DFT results

| Crystal | Space group | Functional | High-frequency relative permittivity | Refr. index | Double refraction | sub-gap reflectivity R | Clamped-ion polarisability [Å³ per formula unit] |
|---|---|---|---|---|---|---|---|
| Y2InSbO7 | Imma | HSE06 | 3.83 | 1.96 | 0.007 | 0.105 | 16.4 |